Calculated properties

Task: estimate the DFT-r2SCAN result for B-niobium pentoxide [C2/c, no. 15].
Answer: thermal expansion coefficient along the a axis at 300 K 2.9 ×10⁻⁶ K⁻¹, axial thermal expansivity (1/b)(db/dT) at 300 K 2.1 ×10⁻⁶ K⁻¹ and coefficient of thermal expansion (CTE) in the c direction at 300 K 3.4 ×10⁻⁶ K⁻¹
When Nb2O5 (phase not stated) is measured, the linear thermal expansion coefficient is 2.6 10⁻⁶/K and the linear thermal expansion coefficient is 5.8856 10⁻⁶/K (along c, 298 to 1073 K, from lattice parameter fit, monoclinic cell).

Q: What does DFT-r2SCAN give for monoclinic LaO12Y7 [C2/c, no. 15]?
A: The thermal expansion coefficient along the a axis at 300 K is 6.4 ×10⁻⁶ K⁻¹, the axial thermal expansivity (1/b)(db/dT) at 300 K is 6.3 ×10⁻⁶ K⁻¹ and the coefficient of thermal expansion (CTE) in the c direction at 300 K is 6.7 ×10⁻⁶ K⁻¹.

Q: What does DFT-r2SCAN give for orthorhombic zinc diselenite [Pbcn, no. 60]?
A: The thermal expansion coefficient along the a axis at 300 K is 5.2 ×10⁻⁶ K⁻¹, the axial thermal expansivity (1/b)(db/dT) at 300 K is 6.6 ×10⁻⁶ K⁻¹ and the coefficient of thermal expansion (CTE) in the c direction at 300 K is 19.8 ×10⁻⁶ K⁻¹.

Task: estimate the DFT-r2SCAN result for Zr8C4O [P-4m2].
Answer: thermal expansion coefficient along the a axis at 300 K 5.8 ×10⁻⁶ K⁻¹, axial thermal expansivity (1/b)(db/dT) at 300 K 5.8 ×10⁻⁶ K⁻¹ and coefficient of thermal expansion (CTE) in the c direction at 300 K 7.2 ×10⁻⁶ K⁻¹